InTaO₄ (indium tantalum oxide) (C2/m); r2SCAN; volume of the conventional unit cell: 341.7 Å³; number of formula units Z: 4
Al1 Ca1 Co1 O5 Sr1 (P2₁2₁2₁); r2SCAN; unit cell volume: 449.3 Å³; number of atoms in the cell: 36
TlScTe₂ (thallium scandium telluride) (R3̄m); PBE; cell volume (hexagonal axes): 386.0 Å³; number of formula units Z: 3
monoclinic Cu₂SnS₃; vdW-DF-cx; cell volume V (24 atoms): 475.9 Å³; volume per atom: 19.83 Å³
Ge2 Hf1 O8 Ti1 (C222); MACE-MPA-0 (machine-learned potential); cell volume (24 atoms): 287.8 Å³
Br2 Cs1 I1 Tl1 (P4/mmm); LDA; unit cell volume (5 atoms): 194.4 Å³
Mn₂Ni₄InSn intermetallic (P4mm); r2SCAN; cell volume (Z = 1): 110.6 Å³; volume per atom: 13.83 Å³
Fe4 Mn4 Ni2 Pd1 Pt1 (Cm); MACE-MPA-0 (machine-learned potential); unit-cell volume (24 atoms): 304.0 Å³